Calculated properties

Compound & Symmetry & Method & Thermal pressure at 300 K (a) [MPa/K] & Thermal pressure at 300 K (b) [MPa/K] & Thermal pressure at 300 K (c) [MPa/K] \\
\hline
WGe$_{2}$ & No. 62 & r2SCAN & 3.9 & 3.5 & 4.6 \\